Within HSE06 hybrid DFT, KTlTe2 [I4/mcm] is found to have a V/N of 36.0 Å³/atom.
BaGaGeH [P3m1] was studied in DFT (PBEsol), where its V/N equals 20.6 Å³/atom.